Simulation summary

- Ni5SnSe2 (space group I4/mmm): r2SCAN, with independent particles 193 nm k value of the film 1.41, film RI at 193 nm 1.67